DFT (r2SCAN) gives BaIr4In2Ge4 in I-42m a splitting of the top two valence bands of 0.35 eV.
r2SCAN+rVV10 gives tetragonal Ni₅SiS₂ in I4/mmm, #139 an unscreened Drude ħω_p of 3.01 eV, a minimum unscreened ħω_p over polarizations of 0.77 eV, an energy of the lowest plasmon mode of 20.37 eV, a −Re(ε)/Im(ε) at a wavelength of 633 nm of 0.08, a solar absorptance at zero transmittance of 42 % and a visible transmittance T_vis at a film thickness of 10 nm of 23 %.
r2SCAN+rVV10 predicts that trigonal RbLiCeCl₆ in P3̄1c, #163 has a n(Rb 4p) per atom summed over filled states of 6.0, a centre of gravity of the occupied Rb 4p states with respect to the top of the valence band of -7.96 eV, a n(Ce 5d) per atom summed over filled states of 2.0, a n(Ce 4f) per atom summed over filled states of 0.9, a centre of gravity of the occupied Ce 4f states with respect to the top of the valence band of -0.51 eV and a n(Cl 3p) per atom summed over filled states of 5.5.
r2SCAN+SOC predicts that tetragonal Fe₄Rh₅Cu in P4/mmm, #123 has a magnetization due to electron spin of 1.60 T.
DFT (r2SCAN) predicts that orthorhombic Sc₃Ag₂C in Cmmm, #65 has a modulus of rigidity (G) of 28.5 GPa, a Young's modulus (Y) of 77.4 GPa, a Poisson coefficient of 0.36, a volumetric mass density of 5.60 g cm⁻³, a B of 89.9 GPa and a universal elastic anisotropy index of 2.7.
DFT (r2SCAN) gives rhombohedral Na₂CuSnCl₆ in R3, #146 a formation enthalpy of -1.37 eV atom⁻¹.
DFT (r2SCAN) predicts that rhombohedral Cu₆Zn in R3̄, #148 has an optical reflectivity R at 450 nm of 63 %, an optical reflectivity R at 550 nm of 73 %, an optical reflectivity R at 633 nm of 84 % and an optical reflectivity R at 650 nm of 87 %.
r2SCAN+rVV10 gives hexagonal CeYH₂Br₄ in P6̄m2, #187 a n(Br 4p) per atom summed over filled states of 5.3 and a centre of gravity of the occupied Br 4p states with respect to the top of the valence band of -3.85 eV.
r2SCAN+U predicts that SrBiMnFeO6 in R3 (at 300 K) has a single-grain lattice thermal conductivity κ_l (a axis, 100 nm grain) of 2.0 W m-1 K-1, a b-axis lattice thermal conductivity of a single 100 nm grain of 2.0 W m-1 K-1 and a lattice thermal conductivity κ_L of an individual 100 nm crystallite along the c axis of 1.9 W m-1 K-1.
DFT (r2SCAN) gives rhombohedral AgSn₂(PO₄)₃ in R3̄, #148 a calculated E_gap of 3.15 eV.
DFT (r2SCAN) gives rhombohedral InZrSeS in R3m, #160 a CIELAB lightness of 68, a CIE a* of -8, a CIELAB b* (+ yellow, − blue) of -1 and a C* of 8.
r2SCAN+rVV10 predicts that C18H8Cl2CuI2N2O2 in P21/c has a n(Cl 3p) per atom summed over filled states of 5.1 and a centre of gravity of the occupied Cl 3p states with respect to the top of the valence band of -4.06 eV.
DFT (r2SCAN) gives orthorhombic LaYPdAu in Amm2, #38 an energy width ΔE of the hyperbolic window of 0.00 eV and an average interband contribution to Im(ε) in the 800–2500 nm range of 34.
DFT (r2SCAN) predicts that KYP4O12 in P21 has an electron eff. mass (8° off the (100) normal) of 0.53 m₀, an electron effective mass along [010] of 0.57 m₀ and an electron effective mass at 8° from the c axis of 0.59 m₀.
DFT (r2SCAN) predicts that orthorhombic MgHf₆Zr in Amm2, #38 has an absolute value of eQV_zz/h at the zirconium nucleus of 23.3 MHz and a highest NQR transition frequency for Zr of 6.86 MHz.
DFT (r2SCAN) gives orthorhombic Ca₄Pd₃Au in Pmm2, #25 an elastic constant C44 of 31.7 GPa, an elastic constant C55 of 19.5 GPa and an elastic constant C66 of 32.3 GPa.
DFT (r2SCAN) gives tetragonal CdPa₄O₁₀ in I4/m, #87 an EFG tensor eigenvalue V_zz for Cd of 0.16 ×10²¹ V/m² and a η_Q(Cd) of 0.00.
r2SCAN+SOC gives Sr2SbI in R-3m a VB spin splitting of 0.00 meV, a linear-in-k valence-band spin-splitting parameter of 0.00 eV Å, a spin splitting of the conduction band of 0.00 meV and a conduction-band spin-splitting coefficient α of 0.00 eV Å.
DFT (r2SCAN) predicts that monoclinic Na₂MgZrSe₄ in P2/m, #10 (under biaxial strain of +0.5% in the (010) plane) has a lowest Γ-point phonon frequency excluding acoustic modes (imaginary reported as negative) of 60.66 cm-1.
DFT (r2SCAN) predicts that monoclinic Mg₂ScPd₂ in C2/m, #12 has a lowest Γ-point phonon frequency excluding acoustic modes (imaginary reported as negative) of 83.94 cm-1.
rev-vdW-DF2 predicts that orthorhombic CCl₂F₂ in Fdd2, #43 has a formation enthalpy of -1.06 eV atom⁻¹.
DFT (r2SCAN) gives the (101) surface of FeNiSi in Pnma a surface energy γ of 2.06 J m⁻².
DFT (r2SCAN) gives orthorhombic CaAl₂SiN₄ in Pmn2₁, #31 a static dielectric constant ε_0 of 9.3.
r2SCAN+rVV10 gives trigonal Co₃Pd₂Fe₃ in P3m1, #156 a formation enthalpy of 0.06 eV atom⁻¹.
DFT (r2SCAN) predicts that orthorhombic NbAl₂ in Pmmn, #59 has a DOS within ~0.2 eV of E_F of 0.545 states/eV per atom, an orientationally averaged unscreened plasma frequency of 5.746 eV and an orientation-averaged ρλ product of 9.899 10⁻¹⁶ Ω m².
DFT-PBEsol predicts that CrFe2Pd2 in I4/mmm (at 4.5 GPa) (remark: doubtful) has a lowest Γ-point phonon frequency excluding acoustic modes (imaginary reported as negative) of 105.7 cm-1.
hybrid DFT (HSE06) predicts that rhombohedral LiMgH₃ in R3c, #161 has a calculated E_g^dir of 5.47 eV.
vdW-DF3-opt1 gives neutral antisite Zr on the Hf sublattice (ZrHf) (next to 1 C and 5 N) in tetragonal HfZrCN in P4mm, #99 (relative to the pure elements, supercell of 48 atoms) (remark: doubtful: it includes the strain energy of another functional's geometry) an E_f of -0.02 eV.
DFT (r2SCAN) predicts that orthorhombic Ba₂CuO₃ in Immm, #71 has a formation enthalpy of -2.19 eV atom⁻¹.
r2SCAN+rVV10 gives zirconium monotelluride (101̄1)/trititanium aluminide (0001) a W_sep of 3.11 J m⁻², a shortest distance across the interface of 2.69 Å and a contact potential V_c of -1.14 eV.
r2SCAN+U predicts that the (111) surface of Y2MnCrO6 in P21/c (ending in O over 2 O, O and O, from the bulk band edges) has a surface IP of 5.38 eV.
hybrid DFT (HSE06) gives NiTiO3 in P1 a calculated E_g^dir of 3.64 eV.